DFT results

At the DFT (r2SCAN) level, Ta3W2Ru (Cmm2, No. 35) shows a unit cell volume (Z = 2) of 197.6 Å³.
At the rev-vdW-DF2 level, Hf4ZrN5 (R-3m) shows a unit cell volume (hexagonal axes) of 346.3 Å³ and a number of formula units Z of 3.